We ran PET-OMAD-S (machine-learned potential) on monoclinic PNO [#9] (-1.5% biaxial strain in the (001) plane) and found that its average κ_L at 300 K is 41.16 W/(m K) and its direction-averaged lattice contribution to the thermal conductivity at 300 K with every element isotopically pure is 41.20 W/(m K).